{"formula": "Fe2As3P", "sg": "No. 6", "xc": "r2SCAN", "bulk modulus [GPa]": 158}
{"formula": "Ti3Ta2N4", "sg": "No. 5", "xc": "r2SCAN", "bulk modulus [GPa]": 290}
{"formula": "monoclinic double perovskite Sr2InNbO6", "xc": "r2SCAN", "bulk modulus [GPa]": 159}
{"formula": "LaPd4Sn2", "sg": "No. 140", "xc": "r2SCAN", "bulk modulus [GPa]": 123}